Computed values

SbS$_8$Cl$_3$ in P-1, #2 by r2SCAN+rVV10 -> second-order elastic constant C$_{44}$ 5.1 GPa, second-order elastic constant C$_{55}$ 6.8 GPa, second-order elastic constant C$_{66}$ 7.0 GPa, second-order elastic constant C$_{14}$ 1.1 GPa, second-order elastic constant C$_{15}$ -0.2 GPa, second-order elastic constant C$_{16}$ 1.1 GPa
Sm$_3$CuGeS$_7$ in P6$_3$, #173 by r2SCAN (remark: 4f levels left out) -> first-order pressure coefficient of the electronic gap -22.1 meV/GPa, calculated band-gap deformation potential dE_g/d ln V 1.56 eV, calculated rate of change of the minimum vertical gap with the natural logarithm of volume 0.86 eV, K 70.3 GPa
Tl2InGaTe4 in I-42m by r2SCAN+rVV10 -> VB1–VB2 splitting 0.50 eV
LiYPtSi in F-43m by PBEsol on HSE06 bands+SOC -> mean mobility of electrons over crystal directions at 300 K 43.28 cm2/V·s, μ$_h$ (300 K, directional average) 117.5 cm2/V·s
Ba$_2$Mn$_2$As$_2$O in C2/m, #12, chlorine dopant on an oxygen site, site fraction 1/4 by PBEsol (remark: doubtful) -> total magnetic moment per cell 0.000 Bohr magnetons, largest local spin magnetic moment μ$_{spin}$ 3.310 Bohr magnetons
CuSbN$_2$ in I-42d, #122 by LDA (remark: doubtful: it includes the strain energy of another functional's geometry) -> formation energy from the elements 0.4 eV per atom
Ba$_3$Al$_2$P$_4$ in Pnma, #62, hole carriers by HSE06+SOC -> Seebeck coefficient (1e+18 cm⁻³ doping, 300 K) 594 uV/K, Seebeck coefficient (1e+19 cm⁻³ doping, 300 K) 396 uV/K, Seebeck coefficient (1e+20 cm⁻³ doping, 300 K) 207 uV/K, Seebeck coefficient (1e+21 cm⁻³ doping, 300 K) 53 uV/K
Sc4CuAl3 in P4/mmm by r2SCAN -> compression modulus 84 GPa
scheelite-type SrMoO4 in I41/a, interstitial Sr, in the growth that favours it most by r2SCAN with HSE06 band edges (remark: further charges may be stable) -> defect formation energy at mid-gap 1.76 eV
YPuS$_3$ in Pnma, #62 by r2SCAN -> average Bader volume per Y atom 14.4 Å³, average Bader volume per Pu atom 19.6 Å³, average Bader volume per S atom 25.7 Å³
Nb2CoNi3 in P63/mmc, (10-10) surface, 12.3 Å film by r2SCAN -> electronic density of states near the Fermi level (within about 0.2 eV) 1.017 states/eV per atom, spin polarization near the Fermi level -8.54 %, largest local spin magnetic moment μ$_{spin}$ 1.745 Bohr magnetons
NbVI$_6$ in P-31m, #162, uniaxial strain ε = -0.75% along [11-20] by r2SCAN+D3(BJ) -> magnetic moment 0.2 μB per atom
Ca$_2$ZnO$_3$ in Immm, #71 by r2SCAN -> B/G ratio 3.32, longitudinal elastic wave velocity (v$_l$) 6.54 km s⁻¹, transverse sound velocity 3.03 km s⁻¹, mean acoustic wave velocity 3.41 km s⁻¹, T$_{Debye}$ 439 K, minimum lattice thermal conductivity 1.3 W/m-K
ZnMn2(PO4)2·H2O in P21/c by r2SCAN+U -> formation energy from the elements -2.1 eV per atom
monoclinic aluminium niobate, fluorine dopant on an oxygen site, 4i site at (0.14, 0, 0.03) by r2SCAN with HSE06 band edges -> number of unpaired electrons (q = +1) 0.00, number of unpaired electrons (q = 0) 1
Pt$_5$AuZn$_2$ in Pbam, #55 by r2SCAN -> reflectance trough wavelength 720 nm, reflectance at the dip 59 %